Calculated properties

r2SCAN shifted to the HSE06 gap run on NaVWO6 (space group Cm) finished: refractive index at 589 nm (along b) = 2.00, refractive index at 589 nm (along c) = 2.02, refractive index at 589 nm (perpendicular to the bc plane) = 2.24
r2SCAN+U shifted to the HSE06 gap run on monoclinic WNdBa2O6 (space group C2/m) finished: refractive index at 589 nm (nearly perpendicular to the bc plane) = 2.24, refractive index at 589 nm (at 41° from b) = 2.36, refractive index at 589 nm (at 42° from c) = 2.37
r2SCAN+rVV10 shifted to the HSE06 gap run on triclinic C17H22N2O2 (space group P1) finished: refractive index at 589 nm (nearly perpendicular to the bc plane) = 1.74, refractive index at 589 nm (at 30° from c) = 1.76, refractive index at 589 nm (at 27° from b) = 1.82
r2SCAN+rVV10 shifted to the HSE06 gap run on monoclinic YAgKCl5 (space group C2/c) finished: refractive index at 589 nm (at 35° from c) = 1.73, refractive index at 589 nm (at 52° from a) = 1.76, refractive index at 589 nm (along b) = 1.76